Computed values

Q: What does r²SCAN + SOC give for positive charge carriers (holes) in H3KMgN2 (Pnma)?
A: The S (600 K, doping 1e+18 cm⁻³) is 726 μV/K, the S (600 K, doping 1e+19 cm⁻³) is 527 μV/K, the S (600 K, doping 1e+20 cm⁻³) is 328 μV/K and the S (600 K, doping 1e+21 cm⁻³) is 117 μV/K.

Task: estimate the r²SCAN with HSE06 band edges result for an oxygen vacancy in O6SnTi2 (P-31m) (in the growth regime where the defect forms most readily) (remark: further charges may be stable).
Answer: defect formation energy at the valence band maximum (q = +2) -3.82 eV, defect formation energy at the valence band maximum (q = +1) -0.99 eV and defect formation energy at the valence band maximum (q = 0) 1.56 eV

Q: What does r²SCAN+rVV10 give for C11H16N4O5 (P21)?
A: The first-neighbor distance r(H–N) is 1.02 Å, the first-neighbor distance r(H–O) is 1.02 Å, the first-neighbor distance r(C–H) is 1.08 Å, the first-neighbor distance r(C–O) is 1.23 Å, the first-neighbor distance r(C–N) is 1.33 Å and the closest C–C contact distance is 1.37 Å.

Q: What does r²SCAN+rVV10 give for CuPt2Te4 (Cmmm)?
A: The first-neighbor distance r(Cu–Te) is 2.54 Å and the first-neighbor distance r(Pt–Te) is 2.64 Å.